First-principles data

DFT-r2SCAN run on CuIr2O5 [P63/mmc] finished: unit cell volume = 179.5 Å³, number of formula units Z = 2
DFT (LDA) run on KNaCdSnS4 [I-4] finished: unit cell volume = 399.6 Å³, number of atoms in the cell = 16
r²SCAN+rVV10 run on SrCaTeSe [P4/nmm] finished: unit cell volume = 249.3 Å³, number of atoms in the cell = 8, volume per atom = 31.16 Å³
PET-OMat-S (machine-learned potential) run on TiMoN [P3m1] finished: unit cell volume (3 atoms) = 36.90 Å³
DFT-PBEsol run on Li2BaHfO4 [I-42m] finished: unit cell volume (16 atoms) = 220.0 Å³
DFT-PBEsol run on MoO2 [Imm2] finished: unit cell volume (Z = 12) = 510.5 Å³
DFT-PBE run on beta-Sn finished: unit cell volume (4 atoms) = 113.5 Å³
DFT-r2SCAN run on CsPbPS4 [Pnma] finished: unit cell volume (28 atoms) = 809.5 Å³